At the r²SCAN level, hexagonal AlAgZr (No. 189) shows a unit cell volume (9 atoms) of 168.3 Å³ and a volume per atom of 18.70 Å³. At the r²SCAN level, cubic La₂Pb₂O₇ (No. 227) shows a unit cell volume of 1335 Å³, a number of atoms in the cell of 88 and a volume per atom of 15.17 Å³. According to r²SCAN, monoclinic CuAg₅S₃ (No. 12) has a unit cell volume of 716.4 Å³, a number of formula units Z of 4 and a volume per atom of 19.90 Å³. According to r2SCAN+D3(BJ), TiPt3S3Te5 (Cm) has a unit cell volume of 564.7 Å³, a number of formula units Z of 2 and a volume per atom of 23.53 Å³. At the r2SCAN+rVV10 level, rhombohedral H₃AsO₃ (No. 148) shows a unit cell volume (hexagonal axes, Z = 6) of 428.4 Å³. According to HSE06, orthorhombic SiO₅S (No. 24) has a unit cell volume of 478.8 Å³ and a number of formula units Z of 4. According to optB88-vdW, monoclinic Li₂GeO₃ (No. 9) has a unit cell volume (24 atoms) of 264.3 Å³. At the r²SCAN level, hexagonal Rh₂Ba (No. 194) shows a unit cell volume of 243.0 Å³, a number of atoms in the cell of 12 and a volume per atom of 20.25 Å³. At the SOGGA level, tetragonal La₂ErO₄Cl (No. 123) (remark: not the ground state) shows a unit cell volume of 139.1 Å³ and a number of atoms in the cell of 8. According to r²SCAN, BaCuP (P63/mmc) has a unit cell volume (Z = 4) of 279.4 Å³. At the SevenNet-l3i5 (machine-learned potential) level, CsErCdTe3 (Cmcm) shows a unit cell volume (24 atoms) of 935.0 Å³. According to PBEsol, hexagonal Sn₃Ge₃P₅N₃ (No. 174) has a unit cell volume (Z = 1) of 274.0 Å³ and a volume per atom of 19.57 Å³. At the HSE06+D3 level, NbMo2O8F (Cc) shows a unit cell volume of 647.0 Å³ and a number of formula units Z of 4. According to r²SCAN, Zn4PdO5 (P2/m) has a unit cell volume of 237.6 Å³ and a number of formula units Z of 2. At the r²SCAN level, orthorhombic AlPdCsF₆ (No. 62) shows a unit cell volume of 554.4 Å³, a number of formula units Z of 4 and a volume per atom of 15.40 Å³. According to HSE06, AlB2-type HfB₂ (No. 191) has a unit cell volume (Z = 1) of 29.60 Å³.